Computed values

crystal & space group & case & method & remark & result \\
\hline
LaZrCo$_{2}$ & No. 123 & - & DFT (PBEsol) & - & formation energy from the elements -0.1 eV/atom \\
RbKGeI$_{4}$ & No. 107 & - & r2SCAN+rVV10 & - & cell volume per atom 43 Å^3/atom \\
HfZr3Co8 & R3m & - & r2SCAN meta-GGA & - & bulk modulus K 170 GPa \\
V$_{8}$Re & No. 139 & - & MACE-MPA-0 (machine-learned potential) & - & formation energy from the elements -0.1 eV/atom \\
MgCd$_{2}$O$_{3}$ & No. 9 & (010) face, 10.4 Å thick layer & r2SCAN+rVV10 & - & surface electron affinity (EA) 4.4 eV \\
Zr$_{2}$N$_{2}$Te & No. 194 & biaxially strained by +2% in the (0001) plane, cell otherwise fixed & rev-vdW-DF2 & - & DOS near E$_{F}$ (about ±0.2 eV) 0.118 states/eV per atom \\
Mn$_{2}$Rh$_{9}$Cu & No. 123 & - & vdW-DF2 & - & DOS near E$_{F}$ (about ±0.4 eV) 1.323 states/eV per atom; spin polarisation in the vicinity of the Fermi level 26.37 %; highest spin magnetic moment among all atomic sites 2.659 Bohr magnetons \\
HgCd$_{2}$SeS$_{2}$ & No. 36 & - & HSE06 hybrid DFT & - & calculated direct band gap 1.39 eV; calculated fundamental gap including spin–orbit effects 1.34 eV; calculated E$_{g}$^dir (with SOC) 1.34 eV \\
Ta2NbIr3 & Imma & - & r2SCAN meta-GGA & - & mean Bader effective charge Q$_{B}$ of Ta 1.43 e; mean Bader effective charge Q$_{B}$ of Nb 1.10 e; mean Bader effective charge Q$_{B}$ of Ir -1.32 e \\
BeCuGaSe$_{3}$ & No. 8 & - & HSE06 hybrid DFT & - & lattice parameter a 12.77 Å; length of lattice vector b 3.841 Å; c-axis lattice parameter 5.506 Å; crystallographic density D$_{x}$ 5.167 g cm⁻³; avg. NN distance r$_{NN}$ 2.285 Å; β (conventional cell) 115.5 deg \\
amorphous Ti2Y2O7 on Ge & - & - & dielectric-dependent PBE0 & a learned potential made the glass; this method failed its lab check & calculated E$_{g}$ of the dielectric 5.221 eV \\
full-Heusler Co$_{2}$MnSn & - & - & r2SCAN+rVV10 & - & crystallographic density D$_{x}$ 9.28 g cm⁻³; decomposition energy ΔE$_{d}$ (compound minus competing phases) -42 meV atom⁻¹; cohesive energy 4.36 eV/atom; total DOS at the Fermi energy 0.37 per eV per atom \\
tetragonal YB$_{4}$ (110) on a monoclinic As$_{2}$Te$_{3}$ (100) substrate & - & - & r2SCAN+rVV10 with HSE06 band edges & this method failed a lab check: a barrier's change between two metals on one substrate & electron Schottky barrier 0.24 eV; hole Schottky barrier 0.42 eV \\
ScAlN2 & R-3m & - & DFT (PBEsol) & - & formation energy from the elements -1.7 eV/atom \\
Ba$_{4}$Mn$_{2}$ScSbO$_{10}$F & No. 109 & - & HSE06 hybrid DFT & - & calculated band gap E$_{g}$ 1.8 eV \\
MgSn$_{18}$S$_{41}$ & No. 1 & - & r2SCAN+rVV10 & - & IP of the freestanding monolayer 6.73 eV; work function difference ΔΦ between the two faces of a free-standing layer 0.29 eV; calculated band gap increase from bulk to freestanding monolayer 0.33 eV; total magnetic moment per area of an isolated single layer 0 μB per nm²; energy of exfoliation 8.7 meV Å⁻² \\
EuFeGe$_{3}$ & No. 107 & - & r2SCAN meta-GGA & - & cell volume per atom 19 Å^3/atom \\
Rh$_{3}$Sb & No. 221 & 121Sb Mössbauer spectrum & r2SCAN meta-GGA & - & Sb Mössbauer isomer shift with respect to InSb 1.74 mm/s; quadrupole coupling eQV_zz at the Sb site 0.00 mm/s \\
CoAl$_{2}$TeO$_{8}$ & No. 65 & - & r2SCAN+U & - & B/G ratio 1.64; P-wave velocity V$_{P}$ 8.72 km/s; shear sound velocity 5.06 km/s; Debye velocity 5.61 km/s; Debye characteristic temperature 791 K; glass limit of κ$_{lat}$ 2.3 W/(m K) \\
interface between Cr (110) and CaZrO$_{3}$ (001) & - & - & r2SCAN+rVV10 with HSE06 band edges & - & electron Schottky barrier 0.90 eV \\
PbSb$_{2}$O$_{6}$ & No. 162 & - & r2SCAN meta-GGA & - & mean Bader effective charge Q$_{B}$ of Pb 1.56 e; mean Bader effective charge Q$_{B}$ of Sb 3.04 e; mean Bader effective charge Q$_{B}$ of O -1.27 e \\
AlSiP & No. 156 & - & r2SCAN shifted to the HSE06 gap & - & calculated E$_{onset}$ − E$_{g}$ 1.05 eV; photon energy at which the direct absorption coefficient reaches 10 μm⁻¹ 3.21 eV; linear absorption coefficient (direct transitions, 589 nm) 0.00 per μm; ideal solar cell efficiency for a 0.5 μm thick absorber with direct absorption only 4.8 % \\
BaS$_{4}$O$_{13}$ & No. 15 & - & derived from DFT (r2SCAN) & - & starting DFT (r2SCAN) gap for G0W0 5.73 eV \\
Ni$_{13}$Al$_{2}$ & No. 2 & - & r2SCAN meta-GGA & - & elastic tensor component C$_{24}$ -39.9 GPa; elastic tensor component C$_{25}$ 4.8 GPa; elastic tensor component C$_{26}$ 0.3 GPa; elastic tensor component C$_{34}$ 29.9 GPa; elastic tensor component C$_{35}$ 33.8 GPa; elastic tensor component C$_{36}$ -11.7 GPa \\